HfAl2Si (space group I4/mmm) by HSE → unit cell volume 130.6 Å³, number of atoms in the cell 8